r²SCAN run on amorphous Ca70Ti30 (remark: a learned potential made the glass; the alloy has partly unmixed; this method failed its lab check) finished: total thermal conductivity (600 K) = 12.4 W/(m K)